Calculated properties

compound; space group; functional; average of the 6 shortest interatomic distances from the Ca site [Å]
Ca3VO4; P2/c; DFT-HSE06; 2.357